Computed values

Pd8Au2Sn (space group C2/m) / r²SCAN / E_hull 0.0 meV/atom / E_coh 4.15 eV atom⁻¹ / DOS(EF) 0.63 per eV per atom / unrenormalised electronic heat capacity coefficient 16.4 mJ/(mol K²) / mass density 13.08 g/cm3 / E_form (SOC) -0.248 eV atom⁻¹
K3NaMg2F9 (space group P-3m1) / r²SCAN / E_hull 43 meV/atom / E_coh 4.14 eV atom⁻¹ / DOS(EF) 0.69 per eV per atom / unrenormalised electronic heat capacity coefficient 24.3 mJ/(mol K²) / mass density 2.92 g/cm3
orthorhombic Ti₃Zn₂Ga (space group No. 65) / r²SCAN / E_hull 12 meV/atom / E_coh 3.67 eV atom⁻¹ / DOS(EF) 0.43 per eV per atom / unrenormalised electronic heat capacity coefficient 6.12 mJ/(mol K²) / mass density 6.16 g/cm3
orthorhombic Y₄PdS₂ (space group No. 63) / r²SCAN / E_hull 8 meV/atom / E_coh 5.36 eV atom⁻¹ / DOS(EF) 0.50 per eV per atom / unrenormalised electronic heat capacity coefficient 8.26 mJ/(mol K²) / mass density 5.22 g/cm3
orthorhombic TaV₆Ru₅ (space group No. 71) / r²SCAN / E_hull 81 meV/atom / E_coh 5.92 eV atom⁻¹ / DOS(EF) 0.92 per eV per atom / unrenormalised electronic heat capacity coefficient 26.0 mJ/(mol K²) / mass density 10.04 g/cm3 / E_form (SOC) -0.299 eV atom⁻¹
monoclinic Na₃Np₂HfS₆ (space group No. 12) / r²SCAN / E_hull 37 meV/atom / E_coh 4.82 eV atom⁻¹ / DOS(EF) 0.31 per eV per atom / unrenormalised electronic heat capacity coefficient 8.8 mJ/(mol K²) / mass density 5.68 g/cm3 / E_form (SOC) -1.761 eV atom⁻¹
V4ZnC2As (space group P-6m2) / r²SCAN / E_hull 54 meV/atom / E_coh 5.29 eV atom⁻¹ / DOS(EF) 0.50 per eV per atom / unrenormalised electronic heat capacity coefficient 9.36 mJ/(mol K²) / mass density 6.45 g/cm3
CaTi2Sb2O (space group P4/mmm) / r²SCAN / E_hull 49 meV/atom / E_coh 4.69 eV atom⁻¹ / DOS(EF) 0.16 per eV per atom / unrenormalised electronic heat capacity coefficient 2.22 mJ/(mol K²) / mass density 5.15 g/cm3 / E_form (SOC) -1.456 eV atom⁻¹
rhombohedral BaNi (space group No. 166) / r²SCAN+rVV10 / E_hull 39 meV/atom / E_coh 3.53 eV atom⁻¹ / DOS(EF) 0.67 per eV per atom / unrenormalised electronic heat capacity coefficient 3.16 mJ/(mol K²) / mass density 5.10 g/cm3
tetragonal TaPd₄Au₄ (space group No. 139) / r²SCAN / E_hull 4 meV/atom / E_coh 4.49 eV atom⁻¹ / DOS(EF) 0.31 per eV per atom / unrenormalised electronic heat capacity coefficient 6.66 mJ/(mol K²) / mass density 15.87 g/cm3 / E_form (SOC) -0.270 eV atom⁻¹
hexagonal NbMoSi (space group No. 189) / r²SCAN / E_hull 0.0 meV/atom / E_coh 6.16 eV atom⁻¹ / DOS(EF) 0.37 per eV per atom / unrenormalised electronic heat capacity coefficient 2.58 mJ/(mol K²) / mass density 7.81 g/cm3
monoclinic Ni₂RhPt₆ (space group No. 12) / r²SCAN / E_hull 11 meV/atom / E_coh 5.51 eV atom⁻¹ / DOS(EF) 0.72 per eV per atom / unrenormalised electronic heat capacity coefficient 15.30 mJ/(mol K²) / mass density 17.81 g/cm3 / E_form (SOC) -0.072 eV atom⁻¹
rhombohedral Mn₃TiS₆ (space group No. 146) / r²SCAN / E_hull 61 meV/atom / E_coh 4.28 eV atom⁻¹ / DOS(EF) 0.25 per eV per atom / unrenormalised electronic heat capacity coefficient 5.9 mJ/(mol K²) / mass density 3.67 g/cm3
tetragonal La₂FeIr₃P₄ (space group No. 115) / r²SCAN / E_hull 31 meV/atom / E_coh 5.81 eV atom⁻¹ / DOS(EF) 0.47 per eV per atom / unrenormalised electronic heat capacity coefficient 11.0 mJ/(mol K²) / mass density 10.08 g/cm3 / E_form (SOC) -1.059 eV atom⁻¹
Bi2MnRuO8 (space group Cmmm) / r²SCAN+U / E_hull 141 meV/atom / DOS(EF) 0.16 per eV per atom / unrenormalised electronic heat capacity coefficient 4.4 mJ/(mol K²) / mass density 7.78 g/cm3 / E_form (SOC) -1.207 eV atom⁻¹
tetragonal Ta₄VSi₃ (space group No. 140) / r²SCAN / E_hull 43 meV/atom / E_coh 6.96 eV atom⁻¹ / DOS(EF) 0.42 per eV per atom / unrenormalised electronic heat capacity coefficient 7.92 mJ/(mol K²) / mass density 11.78 g/cm3 / E_form (SOC) -0.655 eV atom⁻¹
SrPt2AlSi (space group I-4m2) / r²SCAN / E_hull 111 meV/atom / E_coh 5.27 eV atom⁻¹ / DOS(EF) 0.45 per eV per atom / unrenormalised electronic heat capacity coefficient 5.25 mJ/(mol K²) / mass density 9.16 g/cm3 / E_form (SOC) -0.971 eV atom⁻¹
triclinic Co₄Si (space group No. 2) / r²SCAN / E_hull 73 meV/atom / E_coh 4.83 eV atom⁻¹ / DOS(EF) 0.73 per eV per atom / unrenormalised electronic heat capacity coefficient 8.65 mJ/(mol K²) / mass density 8.23 g/cm3
orthorhombic ScMg₅In₂ (space group No. 38) / r²SCAN / E_hull 38 meV/atom / E_coh 2.35 eV atom⁻¹ / DOS(EF) 0.42 per eV per atom / unrenormalised electronic heat capacity coefficient 7.92 mJ/(mol K²) / mass density 3.72 g/cm3
tetragonal Sr₂La₄As₃O₂ (space group No. 139) / r²SCAN+rVV10 / E_hull 48 meV/atom / E_coh 5.33 eV atom⁻¹ / DOS(EF) 0.21 per eV per atom / unrenormalised electronic heat capacity coefficient 5.4 mJ/(mol K²) / mass density 5.75 g/cm3
tetragonal HfFe₂Si₂ (space group No. 139) / r²SCAN / E_hull 40 meV/atom / E_coh 5.50 eV atom⁻¹ / DOS(EF) 0.26 per eV per atom / unrenormalised electronic heat capacity coefficient 3.00 mJ/(mol K²) / mass density 8.21 g/cm3 / E_form (SOC) -0.493 eV atom⁻¹
La2CuSe (space group Cmcm) / r²SCAN+rVV10 / E_hull 64 meV/atom / E_coh 4.97 eV atom⁻¹ / DOS(EF) 0.86 per eV per atom / unrenormalised electronic heat capacity coefficient 8.08 mJ/(mol K²) / mass density 6.46 g/cm3
monoclinic Na₄FePtO₆ (space group No. 5) / r²SCAN+U / E_hull 16 meV/atom / DOS(EF) 0.49 per eV per atom / unrenormalised electronic heat capacity coefficient 14.0 mJ/(mol K²) / mass density 5.49 g/cm3 / E_form (SOC) -1.531 eV atom⁻¹
tetragonal Mg₅In₄Sn (space group No. 123) / r²SCAN / E_hull 38 meV/atom / E_coh 2.27 eV atom⁻¹ / DOS(EF) 0.35 per eV per atom / unrenormalised electronic heat capacity coefficient 8.1 mJ/(mol K²) / mass density 5.09 g/cm3 / E_form (SOC) -0.127 eV atom⁻¹